## Dy3GaO6 [Cmc21], wavelength: 213, thickness: 1200, diameter: 40, bias: 3, gap: HSE06, bands: semilocal, electron mobility: 50, hole mobility: 2
a device simulation on DFT inputs results
remark: with an input set by hand
mobility of electrons in the photodiode: 50.0 cm²/(V s)
mobility of holes in the photodiode: 2.0 cm²/(V s)

## KSb2Se4 [P-1]
AMSET (on HSE06's bands) results
mobility of electrons in the photodiode: 22.0 cm²/(V s)
mobility of holes in the photodiode: 13.7 cm²/(V s)